DFT results

r2SCAN gives cubic ZnAg₂Sc [Fm3̄m] an incompressibility of 98 GPa.
r2SCAN predicts that Na3Tl3SnO8 [R-3m] has an electric field gradient V_zz at Sn of 4.04 ×10²¹ V/m² and a Sn-site field-gradient asymmetry parameter of 0.00.
r2SCAN+rVV10 predicts that orthorhombic AlAsO₃ (aluminum arsenite) [Pnma] has a mass density of 5.09 g/cm3, a signed distance to the hull of all other phases (positive above) of 220 meV atom⁻¹ and an atomization energy per atom of 5.19 eV atom⁻¹.
r2SCAN+rVV10 predicts that triclinic PbPF₇ [P1̄] has a DOS effective mass m_d* of the conduction band of 1.5 m_0, a CB effective density of states at 300 K of 4.7e+19 cm⁻³, a gap to the next-higher conduction band of 0.46 eV, an effective mass of a hole (m*_h) of 6.2 m_0, a hole density-of-states effective mass of 8.3 m_0 and an effective density of states in the valence band at 300 K of 6e+20 cm⁻³.
HSE06 gives tetragonal NaPaAs₂O₈ [I4̄m2] a calculated E_g of 4.66 eV.
r2SCAN predicts that tetragonal InIrLa₂C [P4/mmm] has an electric field gradient V_zz at La of -21.8 ×10²¹ V/m², a La-site field-gradient asymmetry parameter of 0.47, a magnitude of the La quadrupole coupling constant of 109 MHz, a highest pure quadrupole resonance frequency of lanthanum of 22.7 MHz, an electric field gradient V_zz at In of -3.30 ×10²¹ V/m² and an In-site field-gradient asymmetry parameter of 0.00.
r2SCAN+U gives FrGdMo2O8 [P2/c] a cell volume per atom of 16.9 Å3/atom.
r2SCAN predicts that monoclinic Sc₆As₂PSe₃ [C2/m] has a lowest zone-centre optic mode frequency (negative when imaginary) of 98.67 cm⁻¹.
r2SCAN+rVV10 predicts that triclinic SrP₁₅ [P1̄] has an elastic modulus c11 of 55.3 GPa, an elastic modulus c12 of 32.4 GPa, an elastic modulus c13 of 16.2 GPa, an elastic modulus c22 of 128 GPa, an elastic modulus c23 of 13.7 GPa and an elastic modulus c33 of 39.2 GPa.
r2SCAN+rVV10 predicts that monoclinic Ge₃As₆S [P2/m] has a magnetic moment per atom of 0.00 μB per atom.
r2SCAN gives rhombohedral Zn₂Ni₇Sc₃ [R3̄m] a lightness (L*) of 82, an a* coordinate in CIELAB color space of 4, a CIE b* of 4 and a chroma C* of 6.
r2SCAN predicts that monoclinic RhRu₅V₆ [C2/m] has an electric field gradient V_zz at Rh of 3.48 ×10²¹ V/m² and a Rh-site field-gradient asymmetry parameter of 0.33.